Computed values

* scheelite-type PbWO4 in No. 88: LDA unit-cell volume 337.4 Å³, number of atoms in the cell 24